First-principles data

Ti4NbCo3 (Pmmm, No. 47) was studied in r2SCAN, where its volume dependence of the magnetic moment, ∂ln m/∂ln V equals 2.80 and its incompressibility K equals 142 GPa.